DFT results

## full-Heusler ScNi2Sn
r2SCAN+rVV10, from the optical spectrum results
plasma frequency of the conduction electrons: 4.02 eV

## Sr4InO5 in I4
r2SCAN+rVV10, from the optical spectrum results
plasma frequency of the conduction electrons: 1.82 eV

## Pd5Te6 in C2/m
r2SCAN, from the optical spectrum results
plasma frequency of the conduction electrons: 4.55 eV